Simulation summary

- Sr$_2$Au (Pnnm): r²SCAN bulk resistivity times mean free path along the axis where the product is largest 35.6 ×10⁻¹⁶ Ω m²